DFT results

Calculations on the complex formed by gallium-site zinc and gallium-site boron (Zn(Ga)–B(Ga)) in wurtzite GaN with r2SCAN yield an association energy (positive = bound) for B(Ga)^{0} + Zn(Ga)^{0} → (B(Ga)–Zn(Ga))^{0} of 0.13 eV and an association energy (positive = bound) for B(Ga)^{0} + Zn(Ga)^{-} → (B(Ga)–Zn(Ga))^{-} of 0.11 eV. Calculations on hexagonal Ti3Al (P63/mmc) ((11-20) plane strained biaxially by -1%) with N12 yield an energy relative to the unstrained structure of 2.352 meV atom⁻¹ and a ⟨σ∥⟩ (tension positive) of -2.092 GPa. Calculations on löllingite-type RuAs2 with HSE06+D3 yield a calculated minimum direct band gap of 1.63 eV. With r2SCAN+rVV10, we obtain for the neutral tellurium vacancy (V(Te)) in stannite-type Cu2CdGeTe4 (Te-rich growth conditions) an unrelaxed formation energy E_f of 2.99 eV and a variation of the total magnetic moment of 0.0 μ_B. Calculations on orthorhombic Sn4Se3Te (Cmmm) ((010) plane strained biaxially by +1.2%) with PBEsol yield a cell volume per atom of 28.1 Å3/atom. With r2SCAN, we obtain for tetragonal WCr8 (I4/mmm) a ρλ along the worst axis of 36.0 ×10⁻¹⁶ Ω m². Calculations on FeCo4Ge (C2/m) with r2SCAN yield a number of 4p electrons per germanium atom in filled states of 3.2 and a centre of gravity of the occupied Ge 4p states with respect to the Fermi energy of -5.00 eV. With r2SCAN+rVV10, we obtain for triclinic C15H10BrClO3 (P-1) a Vzz(Br) of 73.4 ×10²¹ V/m², a ηQ(Br) of 0.09, an absolute value of eQV_zz/h at the bromine nucleus of 548 MHz, a highest Br NQR frequency of 274 MHz, a Vzz(Cl) of 34.6 ×10²¹ V/m² and a ηQ(Cl) of 0.15. Calculations on WNbSi (Pmmn) with PET-MAD-S 1.6 (machine-learned potential) (remark: doubtful: it relaxed to a cell whose proportions differ from the given one's by over 8%; without LO-TO splitting) yield a maximum zone-center phonon frequency (no LO-TO splitting) of 404 cm^-1. Calculations on PdBe12 (I4/mmm) with r2SCAN yield a wavelength of the reflectance dip of 530 nm and a minimum reflectance of the dip of 42 %. With HSE06+SOC, we obtain for holes in Sr4Bi6O19 (I23) (remark: The holes are so heavy that they may hop rather than move in bands, which the calculation assumes) a thermopower at 900 K for a doping level of 1e+18 cm⁻³ of 626 μV/K, a thermopower at 900 K for a doping level of 1e+19 cm⁻³ of 616 μV/K, a thermopower at 900 K for a doping level of 1e+20 cm⁻³ of 419 μV/K and a thermopower at 900 K for a doping level of 1e+21 cm⁻³ of 214 μV/K. With r2SCAN, we obtain for tetragonal MgHfIr2 (P4/mmm) a CIELAB lightness L* of 80, a CIELAB a* of 0.00, a color parameter b* of 11 and a colour coordinate C* (CIELAB) of 11. With HSE06+SOC, we obtain for n-type conduction in monoclinic BiGaZrO5 (C2/c) a largest ratio of power factor to scattering time at 300 K of 12 ×10¹⁰ W/(m K² s), a largest ratio of power factor to scattering time at 600 K of 27 ×10¹⁰ W/(m K² s) and a largest ratio of power factor to scattering time at 900 K of 36 ×10¹⁰ W/(m K² s). Calculations on cubic Mg7CdSi4 (P-43m) with PBEsol yield a cell volume per atom of 21.0 Å3/atom. Calculations on Na3BaYb2BiSb2 (Amm2) with r2SCAN+rVV10 yield a fraction of incident sunlight absorbed by an opaque specimen of 66 %, a VLT (10 nm film) of 37 %, a width of the hyperbolic frequency range of 0.00 eV and an average interband dielectric loss factor ε″ over the 800–2500 nm band of 3.5. Calculations on orthorhombic K2MgSiO4 (Pca21) with r2SCAN yield a STH level depth of 2.17 eV and an energy gain upon hole self-trapping of 0.85 eV. With PBEsol, we obtain for trigonal K2La5In2Te6 (P-3m1) a net spin moment of 0.00 Bohr magnetons per atom. Calculations on monoclinic PdAuCu3 (C2/c) with AM05 (remark: doubtful: it includes the strain energy of another functional's geometry) yield an enthalpy of formation of -0.10 eV per atom. Calculations on a 2D sheet of O3-CoO2 (N = 2 layers) with HSE06+D3(BJ) (remark: doubtful) yield a conduction band minimum below the vacuum level of 6.90 eV. With DD-PBE0, we obtain for monoclinic PtS2O8 (C2/m) a calculated VBM–CBM gap of 4.46 eV. Calculations on La2Al2GeS8 (Cmc21) (at 600 K) with r2SCAN yield a cubic anharmonic force as a percentage of the harmonic force at classical thermal displacements of 24, a 100 × τ_4ph⁻¹/τ_total⁻¹ for heat-carrying modes of 10 and an off-diagonal contribution to lattice thermal conductivity in percent of 25. Calculations on monoclinic La3Pd2Al4 (C2/m) with r2SCAN yield a width of the hyperbolic frequency range of 0.00 eV and an average interband dielectric loss factor ε″ over the 800–2500 nm band of 39. With r2SCAN, we obtain for LaAgSi2 (Cmcm) a B0 of 93 GPa. With r2SCAN, we obtain for hexagonal Sc3RhAl3Si2 (P-62m) a scandium 3d density of states at the Fermi energy per eV per scandium atom of 0.53, a rhodium 4d density of states at the Fermi energy per eV per rhodium atom of 0.29, an aluminum 3p density of states at the Fermi energy per eV per aluminum atom of 0.16 and a silicon 3p density of states at the Fermi energy per eV per silicon atom of 0.071. With PBE0, we obtain for the complex formed by indium-site silicon and indium-site magnesium (Si(In)–Mg(In)) in cubic In2O3 an ε(0/+) − Ev of 1.37 eV. Calculations on tetragonal MnCoSn4 (I4/m) with r2SCAN yield a calculated VBM–CBM gap of 0.00 eV. Calculations on tetragonal RhCuZn2 (I4/mmm) with r2SCAN yield a real dielectric function ε1(633 nm) of -7.8 and an absorptive part ε2 of the complex permittivity for 633 nm light of 14. With LDA, we obtain for monoclinic GeSi3C3Sn (Pm) (remark: doubtful: it includes the strain energy of another functional's geometry) an enthalpy of formation of 0.28 eV per atom. With r2SCAN, we obtain for monoclinic In2ZrTe3 (C2/m) an enthalpy of formation of -0.64 eV per atom. With r2SCAN, we obtain for cubic Co3Si7 (Im-3m) an average QTAIM atomic volume of Co of 12.8 Å3 and an average QTAIM atomic volume of Si of 12.2 Å3. With r2SCAN and HSE06, we obtain for Sr2DyRuO6 (P21/c) a frequency of the most intense IR-active phonon of 521 cm^-1, an intensity of the strongest IR band of 2161 km/mol, a total infrared intensity of 12439 km/mol and a highest polar LO phonon frequency of 731 cm^-1. With r2SCAN+rVV10 with HSE06 band edges, we obtain for P4/nmm BiOF(001) on Fm-3m MgS(100) a VBM of the film relative to the substrate of -2.23 eV and a CBM of the film relative to the substrate of -1.86 eV.